Simulation summary

[r²SCAN+rVV10] SnGaRbTe3 [Cmcm, orthorhombic]: E_hull = 26 meV atom⁻¹, cohesive energy = 3.11 eV atom⁻¹, density of states at the Fermi energy = 0.06 per eV per atom, Sommerfeld parameter γ from the bare DOS at E_F = 0.78 mJ/(mol K²), crystal density = 5.22 g/cm3, SOC-corrected formation energy = -0.625 eV atom⁻¹
[PBEsol+DMFT] CuCo5MoTa [P4/mmm, tetragonal]: electronic heat capacity coefficient = 19.256 mJ/(mol K²)